{"formula": "O8 Sn1 Ti3", "sg": "#3", "xc": "r²SCAN", "cell volume per atom [A^3/atom]": 10.7}